1. α-WB, dilute C on the B site (CB): r²SCAN ΔH_soln (at solute saturation) 2.70 eV, solute misfit volume -0.9 Å³ per solute atom
2. ScNi on Ge (001): r2SCAN with HSE06 band edges (remark: this method failed its lab check) n-type Schottky barrier 0.26 eV, p-type Schottky barrier 0.39 eV
3. B8O [Cm]: r²SCAN (remark: signs depend on the cell's orientation) ionic contribution to the clamped EO tensor element r33 0.01 pm/V, ionic contribution to the clamped EO tensor element r23 0.01 pm/V, ionic contribution to the clamped EO tensor element r42 0.03 pm/V, ionic contribution to the clamped EO tensor element r62 0.05 pm/V, ionic contribution to the clamped EO tensor element r31 -0.04 pm/V, ionic contribution to the clamped EO tensor element r53 0.00 pm/V
4. Mg3Co2Ru [#227], double counting: fixed, bands: r2scan, kelvin: 600: r2SCAN+DMFT at 600 K with a fixed double counting, paramagnetic paramagnetic DMFT band gap 0.0 eV, effective mass enhancement from dynamical mean-field theory 1.50, DMFT electronic specific heat coefficient per formula unit 24.7 mJ/(mol K²), maximum persistent local magnetic moment along one axis in the paramagnetic state (DMFT) 0.36 μB, largest instantaneous local magnetic moment along one axis from DMFT 1.44 μB
5. InS [#160]: r²SCAN low-frequency dielectric constant 35.6
6. In2Al5P4Sb3 [Cm], Sn substituting for In (next to 4 P), 16.7% Sn: r²SCAN length of lattice vector a 13.88 Å, b 4.156 Å, unit-cell edge length c 12.47 Å, avg. dopant–NN distance (4 neighbors) 2.677 Å, per-atom volume change ΔV/V_0 0.524 %
7. Na2GeN2 [#139], biaxial ε_∥ = +0.75%, (100) plane: CHGNet 0.3.0 (machine-learned potential) V/N 15.7 A^3/atom
8. KScO2 [#166], interstitial O (O_i), in the growth regime where the defect forms most readily: r2SCAN with HSE06 band edges (remark: further charges may be stable) energy of formation for net charge +2 with the electron chemical potential at the VBM 2.15 eV, energy of formation for net charge +1 with the electron chemical potential at the VBM 1.78 eV, energy of formation for net charge 0 with the electron chemical potential at the VBM 2.84 eV, energy of formation for net charge -1 with the electron chemical potential at the VBM 6.20 eV, energy of formation for net charge -2 with the electron chemical potential at the VBM 9.46 eV